First-principles data

Task: estimate the HSE06+D3 result for BeZnTe₂ in Pna2₁, orthorhombic.
Answer: unit cell volume (Z = 4) 386.7 Å³

Task: estimate the PET-OMAD-S (machine-learned potential) result for Cu₃Ag₂KP₂ in R-3m, rhombohedral.
Answer: unit cell volume (hexagonal axes) 446.5 Å³ and number of formula units Z 3

Task: estimate the r²SCAN result for CuNi₇Ge₂Si₂ in Pm, monoclinic.
Answer: unit cell volume (Z = 1) 134.9 Å³

Q: What does r²SCAN give for Os₂WNb₅ in P3₁21, trigonal?
A: The unit cell volume (Z = 3) is 402.5 Å³ and the volume per atom is 16.77 Å³.